| formula | space group | system | functional | remark | result |
|---|---|---|---|---|---|
| PdCuZn2 | P4/mmm, tetragonal | - | DFT (r2SCAN) | - | N(E) within ~0.2 eV of E_F 0.327 states/eV per atom; average v_F 9.272 10⁵ m/s |
| Mg4YSc3Ir2 | Amm2, orthorhombic | - | AM05 | - | N(E) within ~0.2 eV of E_F 0.523 states/eV per atom |
| CaGa4 | I4/mmm | on the lattice of BaGa4 | r2SCAN+D3(BJ) | - | N(E) within ~0.2 eV of E_F 0.242 states/eV per atom |
| CsKHgF6 | P3m1, trigonal | on the lattice of CsRbHgF6 | DFT-PBEsol | doubtful: the average over energy may be far from the value at the Fermi level itself, and can even change the other way | N(E) within ~0.2 eV of E_F 1.014 states/eV per atom |
| Y2Pd2PBiO2 | P4mm, tetragonal | - | DFT-PBEsol | - | N(E) within ~0.2 eV of E_F 0.708 states/eV per atom |
| VRuCoSi3 | R3m, rhombohedral | +1% biaxial strain in the (0001) plane | hybrid DFT (HSE06) | - | N(E) within ~0.2 eV of E_F 0.398 states/eV per atom; energy relative to the unstrained structure 2.984 meV atom⁻¹; average in-plane normal stress (+ tensile, − compressive) 3.362 GPa |
| Ti6CO2 | P-31m | - | hybrid DFT (HSE06) | - | N(E) within ~0.2 eV of E_F 0.545 states/eV per atom |
| V2Mn | I4/mmm, tetragonal | -1.5% biaxial strain in the (110) plane | MS-B86bl | - | N(E) within ~0.2 eV of E_F 0.478 states/eV per atom; average v_F 5.123 10⁵ m/s; energy relative to the unstrained structure 7.648 meV atom⁻¹; average in-plane normal stress (+ tensile, − compressive) -6.506 GPa |